DFT results

Formula & Space group & Method & Band centre from the valence band top (filled shells, Th 5f) [eV] & Electrons per atom (filled shells, Se 4p) & Band centre from the valence band top (filled shells, Se 4p) [eV] \\
\hline
K2Cu2ThSe4 & C2/m & r²SCAN+rVV10 & -1.91 & 4.8 & -3.07 \\